Computed values

Formula & Space group & Method & Remark & Result \\
\hline
tetragonal TiCoNi$_2$ & No. 123 & LAK & doubtful & cell volume 48.37 Å³; number of formula units Z 1 \\
tetragonal InHF$_2$ & No. 123 & DFT (PBEsol) & - & cell volume 65.42 Å³; number of atoms in the cell 4 \\
tetragonal CaAu$_3$Si & No. 107 & hybrid DFT (HSE06) & doubtful: it relaxed to a cell whose proportions differ from the given one's by over 8% & cell volume 205.8 Å³; number of atoms in the cell 10 \\
monoclinic AgAlSTe & No. 9 & DFT (r2SCAN) & - & cell volume (Z = 4) 409.8 Å³; volume per atom 25.61 Å³ \\